With r²SCAN+U, we obtain for stillwellite (CeSiBO5) (P31) a distance to the convex hull of 0.0 meV/atom and a density of 4.73 g/cm^3. In the lab, it shows a density of 4.61 g/cm³ (stillwellite).

With r2SCAN, we obtain for monoclinic Sn3GeO5 (P21) an average on-site IFC (Sn) of 153 N/m, an average on-site IFC (Ge) of 527 N/m and an average on-site IFC (O) of 191 N/m.

With r2SCAN, we obtain for rhombohedral ZnTi(SO4)3 (R3c) a number of 2p electrons per oxygen atom in filled states of 4.9 and an oxygen 2p band centre (filled states only, valence band top at zero) of -3.07 eV.

With r2SCAN, we obtain for monoclinic ordered ZnTe0.5S0.5 (Cm) (at a temperature of 600 K) a frequency at which the normalised accumulated lattice thermal conductivity reaches 50% of 39 cm-1 and a frequency at which the normalised accumulated lattice thermal conductivity reaches 90% of 69 cm-1.

With r²SCAN+rVV10, we obtain for trigonal RbScSnBr6 (P312) a basal-plane hole effective mass of 6.2 m₀ and a mh* along c of 7.2 m₀.

Calculations on Y2Rh (Fm-3m) with PBEsol yield a minimum optical phonon frequency ω_min at the Γ point (imaginary modes negative) of 136.2 cm-1.

Calculations on Cl substituting for O (ClO) in monoclinic Ba2Sn3O8 (C2/m) (4i, frac. coords. 0.4 0 0.52, growth conditions minimizing the defect's E_form) with r²SCAN with HSE06 band edges (remark: further charges may be stable) yield a ΔEf(q = -1) with the Fermi energy at the VBM of 6.03 eV.

With r2SCAN, we obtain for cubic ZnAl2Se4 (zinc aluminum selenide) (Fd-3m) an asymmetry parameter η of the Se EFG tensor of 0.00.

Calculations on Ge vacancy in ternary skutterudite Ge3Ir2S3 (R-3) (site 18f at 0.02 0.18 0.34) with r²SCAN with HSE06 band edges yield a number of unpaired spins in charge state 0 of 0.00, a number of unpaired spins in charge state -1 of 1 and a number of unpaired spins in charge state -3 of 1.

Calculations on monoclinic Ag2CdSiSe3S (Cm) with r²SCAN+rVV10 yield a Bader partial charge averaged over Ag sites of 0.36 e, a Bader partial charge averaged over Cd sites of 0.87 e, a Bader partial charge averaged over Si sites of 2.32 e, a Bader partial charge averaged over Se sites of -0.93 e and a Bader partial charge averaged over S sites of -1.12 e.

Calculations on L12 Ni3Ge (Pm-3m) with r2SCAN yield a density of 9.37 g/cm^3, an energy above the convex hull of competing phases of -38 meV/atom, a cohesive energy of the solid of 4.69 eV/atom and a DOS(EF) of 0.48 per eV per atom.

With HSE06+D3, we obtain for tetragonal CSe2 (carbon diselenide) (P42/mnm) (under 1 GPa pressure) a length of lattice vector a of 5.377 angstrom, a c-axis lattice parameter of 6.052 angstrom, a density of 3.226 g/cm^3, a mean nearest-neighbour distance of 1.683 angstrom, a smallest first-neighbour distance of selenium of 1.683 angstrom and a d_max from Se to its first coordination shell of 1.683 angstrom.

With r2SCAN, we obtain for Sr3PdIn2 (Pnma) a partial DOS of Sr 4d states at EF per eV and Sr atom of 0.52, a partial DOS of Pd 4d states at EF per eV and Pd atom of 0.22, a partial DOS of In 5s states at EF per eV and In atom of 0.024 and a partial DOS of In 5p states at EF per eV and In atom of 1.20.

Calculations on I-42d MgSiAs2(101) on F-43m ZnSe(110) with r²SCAN+rVV10 yield a work of separation of 0.72 J m⁻², a smallest cross-interface atomic separation of 2.36 angstrom and an interface dipole of -0.04 eV.

With r²SCAN+rVV10, we obtain for AlZr2Se6 (R-3m) a density of 5.04 g/cm^3, an energy above the convex hull of competing phases of 119 meV/atom, a cohesive energy of the solid of 4.76 eV/atom and a DOS(EF) of 0.30 per eV per atom.

With optB86b-vdW, we obtain for tetragonal WAu6Sn (P4/mmm) a calculated band-gap energy of 0.00 eV.

With BEEF-vdW, we obtain for rhombohedral ReB2 (rhenium diboride) (R-3m) (ε_biax = +1.6% in the (10-10) plane) a density of states within about 0.2 eV of the Fermi energy of 0.315 states/eV per atom, an E_strain of 9.410 meV/atom and a mean biaxial stress (tension positive) of 10.10 GPa.

With PBE0, we obtain for the Ga–Cu complex (Ga_Si–Cu_i) in alpha-quartz silicon dioxide (P3221) (remark: the host may rearrange around Ga_Si–Cu_i(-2)) a (0/2−) charge transition level above the VBM of 7.10 eV.

With rigid-ion Morse (force field), we obtain for CaMgSn2O6 (Imm2) a Debye temperature from elastic wave velocities of 581.6 K.

With PBEsol, we obtain for monoclinic BaCuSbSe3 (P21/m) a density of 5.875 g/cm^3, a mean nearest-neighbour distance of 2.718 angstrom, a length of lattice vector a of 8.795 angstrom, a unit cell dimension b of 4.112 angstrom, a c-axis lattice parameter of 9.034 angstrom and a conventional unit cell angle β of 104.5 degrees.

With r²SCAN+U, we obtain for CaMg30NiO32 (P4/mmm) a local magnetic moment on Ni of 1.69 μ_B.

With r2SCAN, we obtain for orthorhombic SnO (stannous oxide) (Pmn21) a hole Fröhlich coupling constant of 1.2 and an electron Fröhlich coupling constant of 0.72.

With r2SCAN, we obtain for tetragonal Rh2CdGa (P4/mmm) an ε2^inter(0.5 eV) of 22, an ε2^inter(0.75 eV) of 17, an ε2^inter(1 eV) of 18, an ε2^inter(1.25 eV) of 19, an ε2^inter(1.5 eV) of 20 and an ε2^inter(2 eV) of 18.

Calculations on orthorhombic Nb2H3 (Fdd2) (spin-orbit: if heavy) with r2SCAN yield a r2SCAN logarithmically averaged phonon energy ħω_log, with the spin-orbit coupling correction if any of 18.8 meV, an intrinsic London penetration depth from r²SCAN, with any correction for spin-orbit coupling of 44 nm, an intrinsic coherence length ξ0 (r²SCAN, SOC-corrected where applicable) of 28 nm, a r2SCAN Fermi-surface spread of the superconducting gap Δk, including any spin-orbit correction of 44 % and a product λ⟨ω²⟩ of EPC constant and mean square phonon frequency in r2SCAN, with any SOC correction of 2648 meV².

With HSE06, we obtain for the Sn 3d5/2 core level of AgSnO(AsO4) (C2/c) a binding energy EB (E_VBM = 0) of 482.28 eV.

Calculations on CeScS3 (Pnma) (at 600 K) with r2SCAN yield a phonon thermal conductivity in the a direction inside one 100 nm grain of 1.1 W/(m K), an intragranular κ_lat along the b axis (grain size 100 nm) of 1.1 W/(m K) and an intragrain lattice thermal conductivity along c for a grain size of 100 nm of 0.93 W/(m K).

With HLE16, we obtain for BeSe (P63/mmc) (at 2 GPa) a calculated band-gap energy of 0.99 eV. When BeSe (F-43m) at ambient pressure is measured, the band gap is 4.0 eV.

With r2SCAN, we obtain for Sc2AgAuSn2 (Pm) a number of 3d electrons per scandium atom in filled states of 1.8, a centre of gravity of the occupied Sc 3d states with respect to the Fermi energy of -2.26 eV, a number of 4d electrons per silver atom in filled states of 9.7, a centre of gravity of the occupied Ag 4d states with respect to the Fermi energy of -6.02 eV, a number of 5d electrons per gold atom in filled states of 9.5 and a centre of gravity of the occupied Au 5d states with respect to the Fermi energy of -5.76 eV.

Calculations on free carriers (electrons) in tetragonal ordered CuGa0.5Al0.5Te2 (I-4) with r²SCAN + SOC (remark: The undoped crystal's own electrons and holes change the coefficient by 10 μV/K or more up to 10¹⁸ per cm³ at 900 K, and the second set's often at heavier doping and lower temperature too. Those values hang on the gap, and on giving electrons and holes the same relaxation time. r2SCAN usually makes a gap too narrow. HSE06 gives these bands a gap of 1.39 eV) yield a max. power factor/τ (T = 300 K) of 6.1 ×10¹⁰ W/(m K² s), a max. power factor/τ (T = 600 K) of 21 ×10¹⁰ W/(m K² s) and a max. power factor/τ (T = 900 K) of 36 ×10¹⁰ W/(m K² s).

Calculations on tetragonal ordered YMg0.5Zn3.5 (P-4m2) with r2SCAN yield an avg. Bader vol. (Y) of 17.1 Å³, an avg. Bader vol. (Mg) of 6.8 Å³ and an avg. Bader vol. (Zn) of 20.5 Å³.

With PBEsol, we obtain for MnWB4 (Immm) a length of lattice vector a of 2.989 angstrom, a unit cell dimension b of 5.263 angstrom, a c-axis lattice parameter of 6.297 angstrom, a density of 9.456 g/cm^3 and a mean nearest-neighbour distance of 1.933 angstrom.

Calculations on free carriers (electrons) in trigonal AlSiO3 (P-31m) with r²SCAN + SOC yield a Seebeck coefficient S at T = 600 K and doping concentration 1e+18 cm⁻³ of -852 uV/K, a Seebeck coefficient S at T = 600 K and doping concentration 1e+19 cm⁻³ of -654 uV/K, a Seebeck coefficient S at T = 600 K and doping concentration 1e+20 cm⁻³ of -456 uV/K and a Seebeck coefficient S at T = 600 K and doping concentration 1e+21 cm⁻³ of -260 uV/K.